Within HSE06 hybrid DFT, the S-Sn pair (SO–SnGa) in monoclinic Ga2O3 (remark: S_O–Sn_Ga(+5) may not be converged) is found to have a total magnetisation (charge state +5) of 0 Bohr magnetons.
La on the Al site (LaAl) in α-Al2O3 was studied in HSE06 hybrid DFT, where its total magnetisation (charge state +2) equals 2 Bohr magnetons, its total magnetisation (charge state +1) equals 1 Bohr magnetons and its total magnetisation (charge state 0) equals 0 Bohr magnetons.
Within HSE06 hybrid DFT, C on the O site (CO) in A-type La2O3 is found to have a total magnetisation (charge state 0) of 2 Bohr magnetons, a total magnetisation (charge state -1) of 1 Bohr magnetons and a total magnetisation (charge state -2) of 0 Bohr magnetons.
Within HSE06 hybrid DFT, Ca on Hf's site next to Lu on Hf's site in monoclinic HfO2 (P21/c) (remark: the host may rearrange around Ca_Hf–Lu_Hf(0)) is found to have a total magnetisation (charge state 0) of 1 Bohr magnetons.
Within HSE06 hybrid DFT, the Pt-Na pair (Pt_Si–Na_i) in c-Si (remark: another spin is within 0.1 eV) is found to have a total magnetisation (charge state +1) of 0 Bohr magnetons, a total magnetisation (charge state 0) of 1 Bohr magnetons and a total magnetisation (charge state -1) of 0 Bohr magnetons.
Within HSE06 hybrid DFT, the F-N pair (FC–NC) in 4H-CSi (P6_3mc) (remark: F_C–N_C(+4) may not be converged) is found to have a total magnetisation (charge state +4) of 0 Bohr magnetons.
Within HSE06 hybrid DFT, B on Ge's site in α-quartz GeO2 (P3121) is found to have a total magnetisation (charge state 0) of 1 Bohr magnetons and a total magnetisation (charge state -1) of 0 Bohr magnetons.
The Hf-Zr pair (HfY–ZrY) in bixbyite O3Y2 was studied in HSE06 hybrid DFT, where its total magnetisation (charge state +2) equals 0 Bohr magnetons, its total magnetisation (charge state +1) equals 1 Bohr magnetons, its total magnetisation (charge state 0) equals 0 Bohr magnetons and its total magnetisation (charge state -1) equals 1 Bohr magnetons.